Computed values

formula & symmetry & case & functional & remark & result & experiment \\
\hline
B$_3$BaIr$_5$ & Cm & - & r2SCAN & - & net magnetic moment 0.00 μB/atom & - \\
B$_6$P & R$\bar{3}$m & - & B3LYP & - & calculated band gap 3.72 eV & band gap 3.3 eV (300 K, indirect) \\
Cu$_4$GaLu & Cmmm & - & vdW-DF2 & doubtful: it includes the strain energy of another functional's geometry & formation energy -0.13 eV/atom & - \\
La2BiS & R-3m & - & r2SCAN+rVV10 & - & permittivity at 633 nm (ε1) 6.7; permittivity at 633 nm (ε2) 5.5 & - \\
BaF & Fddd & - & r2SCAN & may be too low, without LO-TO splitting & highest phonon frequency 252 cm-1 & - \\
Ga$_3$Ge$_2$O$_{14}$Sr$_3$Ta & P321 & - & r2SCAN & - & electrons per atom (filled shells, Ge 4p) 1.0; band centre from the valence band top (filled shells, Ge 4p) -3.42 eV; electrons per atom (filled shells, Ta 5d) 2.3; band centre from the valence band top (filled shells, Ta 5d) -3.17 eV; electrons per atom (filled shells, O 2p) 5.0; band centre from the valence band top (filled shells, O 2p) -1.79 eV & - \\
Hf3NbC2N2 & P4mm & - & MACE-MPA-0 (machine-learned potential) & - & lowest optical phonon at the zone centre (negative if imaginary) 86.69 cm⁻¹ & - \\
GeO$_6$PdRu & P4$_2$nm & - & r2SCAN & - & hole mass (in the ab plane) 8.6 m_e; hole mass (along c) 0.95 m_e & - \\
gamma-CuI & F-43m & - & HSE06 with spin-orbit coupling where it matters, averaged at 300 K, over all directions & - & mean hole mass in HSE06 0.62 mₑ & hole mass 1.4 m_e (γ) \\
Ba$_2$CaMnN$_4$ & Pbca & - & r2SCAN & - & density 5.01 g/cm³ & - \\
Zr2Au3Zn3 & R3m & - & r2SCAN & - & elastic constant (C11) 187 GPa; elastic constant (C12) 118 GPa; elastic constant (C13) 102 GPa; elastic constant (C33) 203 GPa; elastic constant (C44) 20.2 GPa; elastic constant (C14) -18.9 GPa & - \\
Al$_6$CoGe$_2$ & P$\bar{6}$2m & P$\bar{6}$2m-ordered, unlike-pair fraction 50% & LDA & - & density of states within about 0.4 eV of the Fermi level 0.268 states/eV per atom & - \\
O$_4$PTl$_3$ & P6$_3$ & calculated at 300 K & r2SCAN & - & median speed (heat carriers along the worst direction) 0.83 km/s & - \\
Ca$_2$CdPSb & Cmc2$_1$ & - & r2SCAN+rVV10 shifted to the HSE06 gap & - & calculated onset above band gap 0.75 eV; onset of direct absorption at 10 per μm 2.53 eV; direct absorption at 589 nm 3.2 per μm; efficiency of an ideal solar cell 0.5 μm thick by direct absorption 14.9 % & - \\
C14H28CuN2O12S2 & P-1 & - & r2SCAN+rVV10 & - & electron density of states mass 15 m_e; effective density of conduction states at 300 K 1.4e+21 per cm³; distance to the next conduction band of its spin 2.58 eV; distance to the conduction bottom of the other spin 2.59 eV; hole mass 5.0 m_e; hole density of states mass 6.4 m_e & - \\
CaMgAu & Pnma & - & r2SCAN & without LO-TO splitting & highest zone-center phonon frequency 242 cm-1 & - \\